Simulation summary

When EuBr3·6H2O [P2/c, #13] is calculated with r2SCAN+rVV10, the elastic stiffness C44 is 5.0 GPa, the elastic stiffness C55 is 9.0 GPa, the elastic stiffness C66 is 9.8 GPa, the elastic stiffness C15 is 2.5 GPa, the elastic stiffness C25 is 1.3 GPa and the elastic stiffness C35 is -2.3 GPa.